Calculated properties

Mg5MnSb4 (space group P3m1) / r²SCAN / Curie–Weiss θ: -441 K
TlNiAlF₆ (space group P312, no. 149) / r²SCAN+U / Curie–Weiss θ: -0.79 K
spinel LiCrGeO₄ (space group Imma, no. 74) / r²SCAN+U / Curie–Weiss θ: -77 K